Pt2Co in No. 139 was studied in HSE06, where its net magnetic moment μ equals 0.88 μ_B/atom.
Cr2TaO6 in No. 162 was studied in r2SCAN+U, where its net magnetic moment μ equals 0.56 μ_B/atom.
Within r2SCAN, Sc4O5 in I4/m is found to have a net magnetic moment μ of 0.00 μ_B/atom.
Li2Mn3CoNi3Ga2Ge in No. 44 was studied in r2SCAN, where its net magnetic moment μ equals 1.05 μ_B/atom.
ordered ScI0.5Br1.5 in No. 12 was studied in r2SCAN+rVV10, where its net magnetic moment μ equals 0.00 μ_B/atom.
Within r2SCAN, CrMoSi4C6 in No. 156 is found to have a net magnetic moment μ of 0.17 μ_B/atom.
Experiment gives Co3B (Pnma) a saturation moment per atom of 0.833 μB (Fe3C type). Within r2SCAN, Co3B in No. 62 is found to have a net magnetic moment μ of 1.05 μ_B/atom.
Within r2SCAN, LaFe2SiB in I4mm is found to have a net magnetic moment μ of 0.00 μ_B/atom.
Within r2SCAN+U+rVV10, NaV3Cl8 in No. 166 is found to have a net magnetic moment μ of 0.67 μ_B/atom.
Within vdW-DF-cx, GeSeS in No. 14 is found to have a net magnetic moment μ of 0.00 μ_B/atom.
Within HSE06, Ni2Fe2Co2Pd in No. 8 (25% unlike-species pairs, R3m ordering) (remark: doubtful: the cells may be in different spin or electronic states, so their differences needn't come from the stated change) is found to have a net magnetic moment μ of 1.72 μ_B/atom.
Within r2SCAN, RuCo4NiGa2 in R-3m (on the lattice of RuCo4NiAl2) is found to have a net magnetic moment μ of 1.00 μ_B/atom.
Co3Ga7 in No. 229 was studied in r2SCAN, where its net magnetic moment μ equals 0.00 μ_B/atom.
Within r2SCAN+U, CsRbNpCl6 in No. 163 is found to have a net magnetic moment μ of 0.33 μ_B/atom.
NiPt(11-20) in No. 156 (film thickness 6.7 Å) was studied in PBEsol, where its net magnetic moment μ equals 0.55 μ_B/atom.
Ra2LaMoO6 in C2/m was studied in r2SCAN+U, where its net magnetic moment μ equals 0.00 μ_B/atom.